Calculated properties

compound; space group; theory; result
Ba2Zn2O2SeTe; P3m1; HSE; unit cell volume (8 atoms) 196.6 Å³
Co₂FePt; P2/m, no. 10; LDA; "unit cell volume (4 atoms) 46.68 Å³; volume per atom 11.67 Å³"
O₆ScV₂; P2₁/c, no. 14; r2SCAN+U; "unit cell volume 363.2 Å³; number of atoms in the cell 36"
AlCu₂InO₁₆W₄; C2, no. 5; PET-MAD-S 1.6 (machine-learned potential); "unit cell volume 533.0 Å³; number of formula units Z 2; volume per atom 11.10 Å³"
Au₅In₃; Cmmm, no. 65; r²SCAN; unit cell volume (16 atoms) 309.0 Å³
TaNbO5; Pmn21; PET-OMat-S (machine-learned potential); "unit cell volume (Z = 2) 201.6 Å³; volume per atom 14.40 Å³"
CsIrS2; P-3m1; AM05; unit cell volume (Z = 1) 89.35 Å³
AlAsIn₂N₂; Imm2, no. 44; r²SCAN; unit cell volume (Z = 2) 206.9 Å³
KSnAs; P-43m; r²SCAN; unit cell volume (Z = 4) 380.4 Å³
Re₄S₅Se₃; Pm, no. 6; PBE+D3(BJ); "unit cell volume 219.6 Å³; number of atoms in the cell 12"
CuAu-ordered GaAlN2; P-4m2; GGA-PBE; unit cell volume (4 atoms) 44.78 Å³
Cd₃Hg₂Se₂Te₃; Cm, no. 8; r²SCAN; unit cell volume (20 atoms) 655.7 Å³